Sr2BaGeO5 in I4/mcm; r²SCAN; EST (hole) 0.60 eV; single-particle level of the hole polaron measured from the VBM 1.58 eV